formula  symmetry  theory  result
tetragonal Mg4CsP2As  P4/mmm  LAK  unit cell volume (8 atoms) 207.8 Å³
Ba2Lu2O4Te  P-1  DFT (PBE)  unit cell volume 404.5 Å³; number of formula units Z 2